Simulation summary

stannite-type Cu₂GeHgS₄, P at the Hg position, 1 in every 4 substituted by r2SCAN+D3(BJ) → total spin moment per cell 1 μB, maximum atom-resolved spin moment 0.312 μB
FH₂ORb [Pnma], Se at the F position, 1 in every 8 substituted by AM05 → total spin moment per cell 1 μB, maximum atom-resolved spin moment 0.510 μB
chalcopyrite MgSiAs2 [I-42d], Y substituting for Mg, 1 in 16 by optB88-vdW (remark: doubtful: the moment doesn't fit the electron count, so bands are partly filled on this k-mesh) → total spin moment per cell 0.500 μB, maximum atom-resolved spin moment 0.220 μB
Cs2NaTbCl6 [Fm-3m], Se substituting for Cl, 1 in 18 by PBEsol → total spin moment per cell 19 μB, maximum atom-resolved spin moment 6.019 μB
K₂O₄Rb₂Rh [C2/m], Fe at the Rh position, 1 in every 4 substituted by r2SCAN → total spin moment per cell 13 μB, maximum atom-resolved spin moment 2.957 μB
Cs3GeF7 [P4/mbm], neutral Cs vacancy (10-fold site), 44-atom cell by PBEsol → total spin moment per cell 1 μB, maximum atom-resolved spin moment 0.275 μB
BFKO₄P [Cc], neutral F vacancy defect, supercell of 48 atoms by PBEsol (remark: doubtful: the cell isn't fully relaxed) → total spin moment per cell 1 μB, maximum atom-resolved spin moment 0.179 μB
ordered Ga₀.₅Al₀.₅P [P3m1], neutral P vacancy defect (site 7 of 8), supercell of 48 atoms by r2SCAN → total spin moment per cell 1 μB, maximum atom-resolved spin moment 0.110 μB
LiSc2NbO6 [R3], neutral Nb vacancy, 40-atom cell by WC → total spin moment per cell 5 μB, maximum atom-resolved spin moment 0.733 μB
AlGa₅P₆ [P-4m2], Si at the Ga position (site 3 of 3), 1 in every 20 substituted by PBEsol (remark: doubtful) → total spin moment per cell 0.396 μB, maximum atom-resolved spin moment 0.040 μB
O₅Sc₂Si [I4₁/amd], neutral O vacancy defect (4-fold site), supercell of 32 atoms by HSE06 (remark: doubtful) → total spin moment per cell 0.250 μB, maximum atom-resolved spin moment 0.019 μB
beta-Lu₂O₇Si₂, Rh at the Si position, 16.7% Rh doping by vdW-DF2 → total spin moment per cell 1 μB, maximum atom-resolved spin moment 0.549 μB